Task: estimate the r²SCAN with independent particles and HSE06's gap, at 589 nm result for TiMoB2O8 (space group I-4m2) (gap: HSE06, wavelength: 589, thickness: 500).
Answer: refractive index at 589 nm, if that lies below the direct gap 2.64 and birefringence at 589 nm, if that lies below the direct gap 0.035

Task: estimate the r²SCAN+D3 with independent particles and HSE06's gap, at 589 nm result for NaSb4F13 (space group P1) (gap: HSE06, wavelength: 589, thickness: 500).
Answer: refractive index at 589 nm, if that lies below the direct gap 1.67 and birefringence at 589 nm, if that lies below the direct gap 0.075